DFT results

amorphous Al29Ti27Zr25Hf19 oxide by r2SCAN+rVV10 (remark: a learned potential made the glass) => density 5.39 g/cm³
a-SiCaOxNy (Si:Ca = 86:14, O:N = 75:25) by r2SCAN+rVV10 (remark: a learned potential made the glass) => density 2.54 g/cm³
Gd₅Bi₃ [P6₃/mcm, no. 193] by r2SCAN meta-GGA => density 9.71 g/cm³, energy above competing phases 4 meV/atom, cohesive energy 4.25 eV/atom, states at Fermi level 0.38 per eV per atom
Nd₃GaTe₂ [Immm, no. 71] by HSE06 hybrid DFT => density 6.80 g/cm³, energy above competing phases 15 meV/atom